Computed values

According to DFT (r2SCAN), Ba3In2O6 in I4/mmm has an E_f(V_O) at the surface of 3.96 eV.